Calculated properties

Task: estimate the rVV10 result for CrFe2I6 (C2/m).
Answer: unit-cell volume (18 atoms) 567.8 Å³

Task: estimate the r²SCAN+rVV10 result for RbTlCu2Se2 (Cmcm).
Answer: conventional cell volume (24 atoms) 647.0 Å³

Q: What does GGA-PBE give for Hf4CoCu (C2/m)?
A: The unit cell volume is 219.2 Å³ and the number of atoms in the cell is 12.

Task: estimate the PBEsol+D3(BJ) result for In5AlP2As4 (R3).
Answer: unit cell volume (hexagonal axes) 913.0 Å³ and number of atoms in the cell 36

Q: What does WC give for AuCaSb (F-43m)?
A: The cell volume V (12 atoms) is 301.7 Å³.

Task: estimate the r²SCAN result for AgZnAsSe4 (I-4).
Answer: unit cell volume 347.4 Å³, number of formula units Z 2 and volume per atom 24.81 Å³

Q: What does HSE give for FrRbK2OBr2 (I4mm)?
A: The unit cell volume (14 atoms) is 504.6 Å³.

Q: What does SevenNet-l3i5 (machine-learned potential) give for V11Mo (Immm)?
A: The conventional cell volume is 327.4 Å³ and the number of formula units Z is 2.